DFT results

Sc2TeS [R-3m] / PET-OMat-S (machine-learned potential) / elastic stiffness coefficient c44 55.26 GPa / polycrystalline Poisson's ratio ν (Hill average) 0.271 / v_L (polycrystal) 5.298 km s⁻¹ / shear sound speed (polycrystalline) 2.970 km s⁻¹ / Debye temperature (elastic) 354.2 K
double perovskite Ba₂CoReO₆, neutral Co on the Re site, supercell size: 40 atoms, reference: pure elements / DFT-PBEsol (remark: not the ground state; doubtful) / energy of formation 3.04 eV
ScTaCoRu [F4̄3m, no. 216] / DFT-r2SCAN / unscreened Drude ħω_p 3.38 eV / position of the lowest plasmon resonance 16.00 eV / fraction of incident sunlight absorbed by an opaque specimen 47 % / daylight transmittance of a 10 nm film 19 % / interband ε_2 averaged over 800–2500 nm 29
BiHgN [C2/m] / r2SCAN+rVV10 / shear modulus 5.6 GPa / Young's modulus 15.1 GPa / Poisson coefficient 0.34 / D_calc 7.56 g cm⁻³ / bulk modulus −V(∂P/∂V) 8.7 GPa / universal elastic anisotropy (A_U) 9.1
BaSm₂S₄ [Pnma, no. 62] / r2SCAN+rVV10 / CBM effective mass 0.55 m_e
Nb4GeC2 [Cmcm] / DFT-r2SCAN / density of electronic states at ε_F 0.37 per eV per atom
C8H8FNO [Cc] / r2SCAN+rVV10 / DOS effective mass m_d* of the conduction band 1.4 m_e / effective density of states in the conduction band at 300 K 4.4e+19 per cm³ / CB1–CB2 separation 0.34 eV / hole eff. mass 3.5 m_e / m_dh* 8.9 m_e / valence-band effective DOS at 300 K 6.7e+20 per cm³
C₁₁H₁₉N₃O₆ [P1̄, no. 2] / DFT-HSE06 / computed direct band gap 4.68 eV / computed band gap with SOC 4.68 eV
ordered Hf₀.₅Zr₀.₅O₂ [Pc, no. 7], Ga–Ta defect pair (Ga_{Hf}–Ta_{Hf}), ordered arrangement of the alloy atoms / DFT-HSE06 / (0/1+) thermodynamic transition level above the valence band edge 0.71 eV / (0/1+) thermodynamic transition level below the conduction band edge 4.87 eV / (1-/0) thermodynamic transition level above the valence band edge 4.92 eV / (1-/0) thermodynamic transition level below the conduction band edge 0.66 eV / (2-/1-) thermodynamic transition level above the valence band edge 5.12 eV / (2-/1-) thermodynamic transition level below the conduction band edge 0.46 eV
Ti₆CN₂ [P4₂/mnm, no. 136] / DFT-r2SCAN (remark: metallic, and in good metals electrons carry most of the heat) / carrier thermal conductivity at 300 K according to the Wiedemann–Franz law 25 W/(m·K) / bulk-to-shear modulus ratio 1.60 / longitudinal wave velocity 8.92 km s⁻¹ / sound velocity v_T (shear mode) 5.21 km s⁻¹ / Debye velocity 5.77 km s⁻¹ / Debye temperature 740 K / minimum lattice contribution to the thermal conductivity 2.0 W/(m·K)
Cu2HfP2 [P-3m1] / DFT (LDA) / DOS within ~0.2 eV of E_F 0.130 states/eV per atom
Ca₃Mg₇Ir₄ [C2/m, no. 12], 193Ir nuclear gamma resonance (NGR) spectrum / DFT-r2SCAN / average Mössbauer isomer shift (IS) referenced to iridium metal 1.50 mm/s
TiPd9Sb2 [P4/mmm] / DFT-r2SCAN / electric field gradient V_zz at Ti 0.48 ×10²¹ V/m² / EFG asymmetry (Ti) 0.00 / absolute value of the nuclear quadrupole coupling constant of titanium 2.87 MHz / highest NQR transition frequency for Ti 0.616 MHz / electric field gradient V_zz at Sb 2.06 ×10²¹ V/m² / EFG asymmetry (Sb) 0.00
ordered Sr₀.₅Ca₂.₅P₂ [C2/m, no. 12] / r2SCAN+rVV10 / shear modulus 20.2 GPa / Young's modulus 51.6 GPa / Poisson coefficient 0.28 / D_calc 2.52 g cm⁻³ / bulk modulus −V(∂P/∂V) 30.0 GPa / universal elastic anisotropy (A_U) 5.2
IrB [Cmcm] / PBEsol with spin–orbit coupling / ρ_a(300 K) 10 micro-ohm cm / ρ_b(300 K) 16 micro-ohm cm / electrical resistivity along the c axis at 300 K 13 micro-ohm cm
trigonal SrMg₂Sb₂ (0001) on a cubic CaS (100) substrate / r2SCAN+rVV10 with HSE06 band edges / ΔE_v (SrMg₂Sb₂ relative to CaS) 2.20 eV / ΔE_c (SrMg₂Sb₂ relative to CaS) 0.101 eV
FeSi2, (110) film, about 8 Å thick, with Cr for the outermost Fe / DFT-PBEsol (remark: doubtful) / net spin moment 0.31 μ_B/atom
MnFe₄W₃O₁₆ [C2, no. 5] / r2SCAN+U / shear modulus 69 GPa / Young's modulus 183 GPa
Ca₂ScTaO₆ [P2₁/m, no. 11], (0 1 0) facet, outermost layer Ca₂O₂, subsurface 2 O, from the bulk band edges / DFT-HSE06 / surface ionisation energy 5.27 eV
BiSbS₃ [Pnma, no. 62] / r2SCAN+rVV10 / bulk modulus K 30 GPa
WMo3Te2Se2S4 [P3m1] / r2SCAN+rVV10 / interband part of Im ε(ω) at a photon energy of 0.5 eV 0.03 / interband part of Im ε(ω) at a photon energy of 0.75 eV 0.09 / interband part of Im ε(ω) at a photon energy of 1 eV 1.4 / interband part of Im ε(ω) at a photon energy of 1.25 eV 3.1 / interband part of Im ε(ω) at a photon energy of 1.5 eV 4.4 / interband part of Im ε(ω) at a photon energy of 2 eV 8.6
vaterite calcium carbonate (Cc model), (1 1 0) facet, alternative termination / DFT-r2SCAN (remark: may be polar) / surface energy σ 1.01 J m-2 [lab value: CaCO3 (R-3c): surface energy = 0.23 J/m² (single crystal, solid-vapour)]
AgCu₂AuSn₂ [Cmcm, no. 63] / HISS / DOS within ~0.4 eV of E_F 0.253 states/eV per atom
MoSi₂N₄ [R3m, no. 160] / DFT-r2SCAN / D_calc 4.67 g cm⁻³ / E_compound − E_competing phases -56 meV atom⁻¹ / E_coh 5.97 eV atom⁻¹